DFT results

the tin fluoride SnF3 in C2/m was studied in rVV10, where its lowest optical phonon at the zone centre (negative if imaginary) equals 47.03 cm⁻¹.

CsK2Br3 in P-3m1 was studied in r2SCAN+rVV10, where its energy above hull equals 22 meV/atom, its cohesive energy equals 3.16 eV/atom and its density equals 3.23 g/cm³.

Within r2SCAN+rVV10 with HSE06 band edges, P42/mnm ZnSb2O6(101) on Cmcm TlI(010) is found to have a valence offset (film less substrate) of -2.89 eV.

Within r2SCAN, BaSrInSbO6 in F-43m is found to have a density of 6.647 g/cm³, a mean distance to the nearest neighbour of 2.180 Å, a lattice constant a of 8.228 Å and a mean distance from the In site to its 6 nearest neighbours of 2.136 Å.

the bismuth telluride Bi16Te3 in R-3m was studied in r2SCAN+rVV10, where its magnetic moment equals 0.00 μB/atom.

Within r2SCAN, intermetallic TaNb2Au2 in I4/mmm is found to have a field gradient Vzz (Ta) of 14.4 ×10²¹ V/m², a field gradient's asymmetry (Ta) of 0.00, a quadrupole coupling size (Ta) of 1102 MHz, a highest NQR line (Ta) of 236 MHz, a field gradient Vzz (Nb) of 2.19 ×10²¹ V/m² and a field gradient's asymmetry (Nb) of 0.00.

intermetallic Nb6VW2 in C2/m was studied in r2SCAN, where its states at the Fermi level per eV per atom of its element (Nb 4d) equals 0.96, its states at the Fermi level per eV per atom of its element (V 3d) equals 1.32 and its states at the Fermi level per eV per atom of its element (W 5d) equals 0.69.

Within r2SCAN, SnP2Se6 in R3 is found to have a bulk modulus of 15 GPa.

Within r2SCAN+rVV10, C24H36CoN2O8 in P1 is found to have a nearest neighbours (H–O) of 0.97 Å, a nearest neighbours (H–C) of 1.08 Å, a nearest neighbours (C–O) of 1.25 Å, a nearest neighbours (C–C) of 1.39 Å, a nearest neighbours (N–C) of 1.47 Å and a nearest neighbours (Co–O) of 2.01 Å.

Within r2SCAN+rVV10, the potassium copper chromium selenide K2CuCrSe4 in Fddd is found to have a magnetisation of 0.055 T and a spin polarisation at Fermi level of 100 %.

Within PET-OMat-S (machine-learned potential), K2PbMnV2O8 in P-3m1 is found to have a shear modulus (Hill average) of 26.70 GPa, a Young's modulus (Hill average) of 70.33 GPa, an elastic constant C11 of 103.1 GPa, an elastic constant C12 of 50.83 GPa, an elastic constant C13 of 32.43 GPa and an elastic constant C33 of 140.1 GPa.

amorphous In2O3-SnO2 (29.1 mol% SnO2, balance In2O3) was studied in r2SCAN+rVV10 (remark: a learned potential made the glass), where its harmonic heat capacity (500 K) equals 0.417 J/(g K) and its harmonic heat capacity (600 K) equals 0.428 J/(g K).